Computed values

Ag2InGaPo4 (space group I-4)
functional: HSE06+D3
unit-cell volume: 540.2 Å³
number of atoms in the cell: 16

YBiO3 (space group #129)
functional: r²SCAN+D4
unit-cell volume (10 atoms): 156.2 Å³

NiPdZn5 (space group #123)
functional: DFT-PBEsol
unit-cell volume: 97.92 Å³
number of atoms in the cell: 7
volume per atom: 13.99 Å³

FeP4O11 (space group #2)
functional: r²SCAN+U
unit-cell volume: 816.0 Å³
number of formula units Z: 4

Na5TcO6 (space group #12)
functional: DFT-r2SCAN
unit-cell volume: 282.0 Å³
number of atoms in the cell: 24

HfZrO4 (space group P-1)
functional: DFT-r2SCAN
unit-cell volume: 140.0 Å³
number of atoms in the cell: 12

AuPO2 (space group #6)
functional: r²SCAN+D3(BJ)
unit-cell volume: 59.43 Å³
number of formula units Z: 1

Cu6SbAsSe8 (space group Amm2)
functional: DFT-PBE
unit-cell volume (32 atoms): 757.7 Å³

RbLuMg3Se5 (space group #160)
functional: r²SCAN+rVV10
unit-cell volume (hexagonal axes): 818.4 Å³
number of formula units Z: 3

TlCO2H (space group #52)
functional: DFT-PBEsol
unit-cell volume (20 atoms): 314.7 Å³
volume per atom: 15.73 Å³

Pb2CdSnSe4 (space group #10)
functional: optPBE-vdW
unit-cell volume (8 atoms): 226.3 Å³

ErMgInS4 (space group #74)
functional: DFT-r2SCAN
unit-cell volume (Z = 4): 646.2 Å³

VPtB (space group #63)
functional: DFT-r2SCAN
unit-cell volume (12 atoms): 134.3 Å³

SnVF4 (space group #65)
functional: r²SCAN+U
unit-cell volume: 187.1 Å³
number of formula units Z: 2

Na2Ti6O13 (space group #12)
functional: MS2
unit-cell volume: 511.6 Å³
number of formula units Z: 2
volume per atom: 12.18 Å³

YZn2O6 (space group P-31m)
functional: DFT-r2SCAN
unit-cell volume: 106.9 Å³
number of formula units Z: 1
volume per atom: 11.88 Å³

CaPtZnAl2 (space group #107)
functional: DFT-r2SCAN
unit-cell volume (Z = 2): 190.4 Å³
volume per atom: 19.04 Å³

Rb2PtI2Br4 (space group I4/mmm)
functional: r²SCAN+rVV10
unit-cell volume (Z = 2): 606.2 Å³

NbW3Se8 (space group #25)
functional: optPBE-vdW
unit-cell volume: 264.3 Å³
number of atoms in the cell: 12

Mg4La2PtLi (space group #6)
functional: DFT-PBEsol
unit-cell volume (8 atoms): 190.6 Å³

CuHg2GaTe4 (space group P-42m)
functional: r²SCAN+rVV10
unit-cell volume: 245.0 Å³
number of formula units Z: 1

LiNi6I12Br (space group R-3)
functional: r²SCAN+rVV10
unit-cell volume (hexagonal axes): 1705 Å³
number of formula units Z: 3

Pt3Rh3Al2 (space group #47)
functional: PET-OMat-S (machine-learned potential)
unit-cell volume (8 atoms): 116.0 Å³

PbZn3S2Se2 (space group Pm)
functional: DFT (LDA)
unit-cell volume: 182.7 Å³
number of atoms in the cell: 8

SnPbSeTe (space group R3m)
functional: rev-vdW-DF2
unit-cell volume (hexagonal axes): 369.5 Å³
number of formula units Z: 3
volume per atom: 30.79 Å³

RbBiF6 (space group R-3m)
functional: DFT-PBE
unit-cell volume (hexagonal axes, Z = 3): 470.6 Å³
volume per atom: 19.61 Å³

YTlGeBr6 (space group #149)
functional: mBEEF
unit-cell volume: 333.3 Å³
number of atoms in the cell: 9

TaIr2In (space group #139)
functional: DFT-r2SCAN
unit-cell volume: 129.6 Å³
number of atoms in the cell: 8

SbSeO (space group #139)
functional: DFT-PBEsol
unit-cell volume: 225.9 Å³
number of formula units Z: 4

Zr2Ru3PtSi2Ge (space group Amm2)
functional: DFT-HSE06
unit-cell volume (Z = 2): 274.1 Å³
volume per atom: 15.23 Å³

HfZrTa2O8 (space group #115)
functional: MACE-MPA-0 (machine-learned potential)
unit-cell volume: 132.7 Å³
number of formula units Z: 1

ZrWS4 (space group P-6m2)
functional: PBE+D3(BJ)
unit-cell volume (6 atoms): 115.7 Å³